Calculated properties

orthorhombic Br6CuMn2 (#72) | r²SCAN+U+rVV10 | maximum local spin magnetic moment μ_spin within a sphere: 4.39 μB | energy of the lowest competing magnetic order relative to the lowest altermagnetic order: -41 meV per magnetic atom
SrCaCu2As2 (P-3m1), (11-20) surface, 4.2 Å film | HSE06 hybrid DFT | conduction band minimum below the vacuum level: 2.63 eV
orthorhombic Cs2O2Pd (#71) | SevenNet-l3i5+D3(BJ) (machine-learned potential) | ΔH_f: -0.93 eV/atom
orthorhombic H2O2Sr(100) slab (#62) | r²SCAN+rVV10 | surface ionization potential: 5.23 eV
triclinic CaHO4P (#1) | r2SCAN meta-GGA (remark: signs depend on the cell's orientation) | piezoelectric constant e21: 0.01 C/m2 | piezoelectric constant e22: 0.01 C/m2 | piezoelectric constant e23: -0.07 C/m2 | piezoelectric constant e24: 0.16 C/m2 | piezoelectric constant e25: 0.00 C/m2 | piezoelectric constant e26: -0.04 C/m2
monoclinic Mg2Sr3Zn4 (#12) | r2SCAN meta-GGA | 400–700 nm absorption cross section per volume of a sphere in water in the small-particle limit: 33 μm²/μm³ | 700–1350 nm absorption cross section per volume of a sphere in water in the small-particle limit: 4.5 μm²/μm³
tetragonal AuNi2Si (#123), with the lattice vectors of Ni2AuGa | HISS | spin polarization around the Fermi energy: 17.73 %
monoclinic S3Zr8 (#12) | r2SCAN meta-GGA | Bader volume averaged over Zr sites: 19.1 Å^3 | Bader volume averaged over S sites: 20.6 Å^3